Simulation summary

| Compound | Space group | System | Method | Remark | Result | experimental value |
|---|---|---|---|---|---|---|
| Ag2HgGeO4 | Fmm2, no. 42 | - | r2SCAN meta-GGA | - | ε2^inter(0.5 eV) 2.7; ε2^inter(0.75 eV) 2.2; ε2^inter(1 eV) 2.2; ε2^inter(1.25 eV) 2.0; ε2^inter(1.5 eV) 1.8; ε2^inter(2 eV) 1.7 | - |
| calcium lanthanum carbide CaLaC | C2/m, no. 12 | - | r2SCAN meta-GGA | - | first-neighbor distance r(C–C) 1.35 Å; minimum lanthanum–carbon bond distance d_min 2.44 Å; first-neighbor distance r(Ca–Ca) 3.87 Å | - |
| ordered K0.6Na0.4I | Immm, no. 71 | Te incorporated on the I sublattice (next to 4 K and 2 Na), 1 in 15 | r2SCAN meta-GGA | - | net spin magnetic moment per cell 1 μ_B; largest local magnetic moment (spin contribution) 0.628 μ_B | - |
| rubidium chromium hydride Rb2CrH5 | P4/mmm, no. 123 | - | r2SCAN meta-GGA | - | single-crystal elastic constant C11 41.2 GPa; single-crystal elastic constant C12 3.9 GPa; single-crystal elastic constant C13 9.8 GPa; single-crystal elastic constant C33 59.0 GPa; single-crystal elastic constant C44 15.9 GPa; single-crystal elastic constant C66 6.4 GPa | - |
| C14H12BClN2O2 | C2/m, no. 12 | - | r²SCAN+rVV10 shifted to the HSE06 gap | - | energy at which direct absorption first reaches 1 per micrometre 3.85 eV; calculated E_onset − Eg 0.14 eV; energy at which direct absorption first reaches 10 per micrometre 4.51 eV; direct contribution to the absorption coefficient at 589 nm 0.00 per μm; theoretical maximum power conversion efficiency of a 0.5 μm thick solar cell from direct absorption 0.3 % | - |
| barium manganese tantalum oxide Ba2MnTaO6 | I4/mmm, no. 139 | (110) face, top layer Ba2O2, then MnTaO4, from the bulk band edges | HSE06 hybrid DFT | - | CBM depth below vacuum 0.93 eV | - |
| delafossite copper indium oxide | R-3m, no. 166 | neutral vacant Cu site, Cu-rich | r2SCAN meta-GGA | - | energy of formation with atoms fixed at their unrelaxed positions 1.57 eV; change in net magnetic moment 1 μ_B | - |
| Rb2WClI2Br3 | Fmm2, no. 42 | - | HSE06 hybrid DFT | doubtful | calculated band-gap energy 0.26 eV | - |
| ordered CuIn0.5Al0.5SeS | C2, no. 5 | - | r2SCAN meta-GGA | - | magnitude of the Al quadrupole coupling constant 1.19 MHz; highest Al NQR frequency 0.357 MHz; principal component of the electric field gradient at the selenium site 12.9 ×10²¹ V/m²; η of the EFG at Se 0.93; principal component of the electric field gradient at the sulfur site -5.55 ×10²¹ V/m²; η of the EFG at S 0.79 | - |
| tetragonal perovskite BTO | - | -1.6% biaxial strain in the (110) plane | rSCAN | - | calculated smallest valence-to-conduction band gap at the same k-point 2.641 eV | unstrained BaTiO3 (tetragonal, P4mm): smallest direct gap = 3.13 eV (single crystal, 298 K, from k^2 extrapolation, optical absorption edge) |
| intermetallic Ba2PdGaAl6 | R-3m, no. 166 | - | r2SCAN meta-GGA | - | absorption cross section per unit volume of a small sphere in water from 400 to 700 nm 11 μm²/μm³; absorption cross section per unit volume of a small sphere in water from 700 to 1350 nm 5.2 μm²/μm³ | - |
| CaZn(SO4)2 | C2/m, no. 12 | site: Zn | r²SCAN+U ΔSCF, scaled to measurement | - | estimated position of the lowest-energy 4f–5d absorption of trivalent cerium 4.03 eV | - |
| manganese fluoride MnF5 | P21, no. 4 | - | r²SCAN+U+rVV10 shifted to the HSE06 gap | - | calculated E_onset − Eg 0.01 eV; energy at which direct absorption first reaches 10 per micrometre 2.42 eV; direct contribution to the absorption coefficient at 589 nm 0.00 per μm; theoretical maximum power conversion efficiency of a 0.5 μm thick solar cell from direct absorption 18.2 % | - |
| intermetallic Ti2Ir | I4/mmm, no. 139 | - | PBEsol+DMFT | - | maximum PM-phase persistent d-shell moment 0.072 μ_B; max. instantaneous d moment 1.616 μ_B; ratio of the quasiparticle effective mass to the band mass 1.114 | - |
| Pb6O4(BO3)(NO3) | Pmmn, no. 59 | - | r²SCAN+rVV10 | - | principal component of the electric field gradient at the boron site 2.59 ×10²¹ V/m²; η of the EFG at B 0.17; magnitude of the B quadrupole coupling constant 2.54 MHz; highest B NQR frequency 1.28 MHz; principal component of the electric field gradient at the nitrogen site -0.38 ×10²¹ V/m²; η of the EFG at N 0.64 | - |
| LaRu2(100) on top of BaO2(001) | - | - | r²SCAN+rVV10 | - | shortest nearest-neighbor distance across the interface 1.90 Å; dipole-induced potential shift at the interface 0.276 eV | - |